Calculated properties

Ag1 Ca2 Rh2 (Immm) / r²SCAN / conventional cell volume (10 atoms): 210.0 Å³
Cu1 Ir1 W2 (I4/mmm) / MS-B86bl / conventional cell volume (8 atoms): 114.0 Å³
Br6 Cs3 Lu1 (P2$_{1}$/c) / r2SCAN+rVV10 / conventional cell volume (Z = 2): 828.0 Å³
Cd1 In1 Pt2 (Pmm2) / r²SCAN / conventional cell volume (Z = 1): 69.51 Å³
Sr2BaGa (P4mm) / SevenNet-0 (machine-learned potential) / conventional cell volume (4 atoms): 174.1 Å³
Mo1 Si4 W1 (C2/m) / r²SCAN / conventional cell volume: 160.6 Å³ / number of formula units Z: 2
Ba2 F6 Sr1 (Immm) / r²SCAN / conventional cell volume: 334.1 Å³ / number of atoms in the cell: 18 / volume per atom: 18.56 Å³
In3NAs2 (Immm) / PBE / conventional cell volume: 242.4 Å³ / number of formula units Z: 2
Cr2 Mg2 O9 Ta2 (C2/c) / PBE+U / conventional cell volume (60 atoms): 701.4 Å³
Li3 Mg1 Rh4 Zn4 (Cm) / HSE06 / conventional cell volume: 325.4 Å³ / number of formula units Z: 2
In2 O3 (C2/m) / PBEsol / conventional cell volume: 368.5 Å³ / number of formula units Z: 6
Cu3 Ga1 (P6$_{3}$/mmc) / r²SCAN / conventional cell volume (8 atoms): 96.88 Å³